| compound | space group | theory | result |
|---|---|---|---|
| cubic iridium | Fd-3m | optB88-vdW | conventional cell volume (24 atoms) 378.7 Å³; volume per atom 15.78 Å³ |
| orthorhombic Ge2O8SiZr | Pmmm | rigid-ion Morse (force field) | conventional cell volume (Z = 1) 120.9 Å³; volume per atom 10.07 Å³ |
| rhombohedral PdSr2Zn | R3m | HSE06 | conventional cell volume (hexagonal axes) 408.8 Å³; number of formula units Z 3; volume per atom 34.07 Å³ |
| trigonal H2O6P2Zr | P-3m1 | rVV10 | volume of the conventional unit cell (Z = 1) 140.8 Å³; volume per atom 12.80 Å³ |
| In2AlPSb2 | I-4m2 | r2SCAN | unit cell volume 359.4 Å³; number of formula units Z 2 |
| NaBa3O | P63/mmc | r2SCAN | conventional cell volume 418.3 Å³; number of atoms in the cell 10 |
| B3 magnesium selenide | - | PBE | cell volume (Z = 4) 215.7 Å³ |
| tetragonal BeS4Zn3 | I-42m | r2SCAN | volume of the conventional unit cell 290.9 Å³; number of atoms in the cell 16 |
| half-Heusler CoNbSb | F-43m | MS1 | cell volume 206.5 Å³; number of atoms in the cell 12; volume per atom 17.21 Å³ |
| Cs2SnI3Br | I4mm | SevenNet-0 (machine-learned potential) | cell volume V 743.5 Å³; number of atoms in the cell 14 |
| trigonal MoNbS8W2 | P3m1 | rVV10 | cell volume V 226.9 Å³; number of formula units Z 1 |
| B1 tin carbide | - | PW91 | unit cell volume 116.3 Å³; number of atoms in the cell 8 |
| monoclinic C2MoN2Ti6W | C2 | PBE | conventional cell volume 309.2 Å³; number of atoms in the cell 24 |
| tetragonal CoLaPtSi2 | P4/nmm | r2SCAN | unit cell volume 172.5 Å³; number of formula units Z 2; volume per atom 17.25 Å³ |
| tetragonal potassium tetrafluoroaurate | I4/mcm | PBE | unit cell volume 446.5 Å³; number of atoms in the cell 24 |
| tetragonal CoFe2Ge | P4/mmm | BEEF-vdW | volume of the conventional unit cell 47.77 Å³; number of formula units Z 1 |